{"compound": "lead cyanamide", "space_group": "Pnma, orthorhombic", "system": "boron replacing carbon (B_C)", "method": "r2SCAN+rVV10, against HSE06's band edges", "defect's deepest level, from the nearer band edge [eV]": 0.44, "dopant acceptor level above the valence-band top [eV]": 0.44}